Simulation summary

GGA-PBE gives RuCoPtNi (Pmmm) a unit cell volume of 51.91 Å³ and a number of formula units Z of 1. SevenNet-l3i5 (machine-learned potential) gives CdAlSiN3 (P21) a unit cell volume (12 atoms) of 139.5 Å³ and a volume per atom of 11.63 Å³. r²SCAN predicts that Ag2AlBSe4 (I-4) has a unit cell volume of 349.6 Å³ and a number of formula units Z of 2. r²SCAN gives Tc3Ba6O14 (P3) a unit cell volume of 416.8 Å³, a number of atoms in the cell of 23 and a volume per atom of 18.12 Å³.